First-principles data

Crystal & Space group & Theory & Splitting of the top two valence bands [eV] \\
\hline
YLaF₆ & P4₂/m & DFT-r2SCAN & 0.00 \\
BaK₄Si₃O₉ & Ama2 & DFT-r2SCAN & 0.00 \\
Mg3SnSe4 & I-42m & r2SCAN+rVV10 & 2.10 \\
ErPrCs₂Se₄ & P2/m & r2SCAN+rVV10 & 0.00 \\
UPtBaO₆ & P-31c & DFT-r2SCAN & 0.00 \\
BiSrO₃ & C2/c & DFT-r2SCAN & 0.12 \\
NbP₄S₁₀Cl₅ & P-1 & r2SCAN+rVV10 & 0.00 \\
Cu₃Sm₃Sb₄ & I-43d & DFT-r2SCAN & 0.00 \\